First-principles data

NbAu7 [Im-3m] by PBEsol (remark: doubtful) → N(E) within ~0.4 eV of E_F 0.989 states/eV per atom
TiNb3Mo2C3 [P3m1], nitrogen-on-carbon substitution (NC) (next to 3 Mo and 3 Nb), 8.33% N doping by r2SCAN → N(E) within ~0.4 eV of E_F 0.499 states/eV per atom
alpha-zirconium [P63/mmc], (10-10) surface, film thickness 11.0 Å by r2SCAN → N(E) within ~0.4 eV of E_F 1.239 states/eV per atom
fcc ruthenium metal by SCAN → N(E) within ~0.4 eV of E_F 0.982 states/eV per atom
VSn2MoO8 [Imm2] by PBEsol → N(E) within ~0.4 eV of E_F 0.311 states/eV per atom, DOS spin polarization near E_F 80.79 %, maximum site-projected spin moment 1.481 Bohr magnetons, ΔH_mix relative to V3MoO8 (Immm) and Sn3MoO8 (Immm) 22.78 meV atom⁻¹
Si2CGe [P3m1], phosphorus-on-silicon substitution (PSi) (3-fold site), 1 out of 18 by PBEsol → N(E) within ~0.4 eV of E_F 0.188 states/eV per atom
PdRh3 [Pm-3m] by revPBE → N(E) within ~0.4 eV of E_F 1.664 states/eV per atom
rock salt yttrium antimonide [Fm-3m] by PBE (remark: doubtful) → N(E) within ~0.4 eV of E_F 0.144 states/eV per atom
lanthanum tritelluride, neutral vacant tellurium site (VTe) (4-fold site) in a sheet, periodic cell with 32 atoms by PBEsol → N(E) within ~0.4 eV of E_F 0.554 states/eV per atom
TaNbP2 [Imm2], neutral interstitial phosphorus (P_i), periodic cell with 32 atoms by r2SCAN → N(E) within ~0.4 eV of E_F 0.316 states/eV per atom
HfZrNbS6 [Cm] by r2SCAN (remark: doubtful) → N(E) within ~0.4 eV of E_F 0.306 states/eV per atom
beta-lithium aluminide by PBE+D4 → N(E) within ~0.4 eV of E_F 0.177 states/eV per atom